Calculated properties

We ran r2SCAN+U on the (310) surface of Tl4SrMn3F12 (Im-3m) (ending in 2 F (out of 3 F) over Tl2Mn2F2, from the bulk band edges) and found that its surface electron affinity is 2.4 eV.
When wurtzite-derived Mg2PN3(110) (top layer N, then MgPN, from the bulk band edges) is calculated with DFT-HSE06, the surface electron affinity is 1.0 eV.
We ran DFT-r2SCAN on the (101) surface of PbIn2S4 (Pnma) (ending in S over InS, S and PbS, from the bulk band edges) and found that its surface electron affinity is 4.8 eV.
We ran DFT-r2SCAN on Ca2NBr(0001) (R-3m) (top layer half a layer of Br, then Ca, from the bulk band edges) and found that its surface electron affinity is 3.0 eV.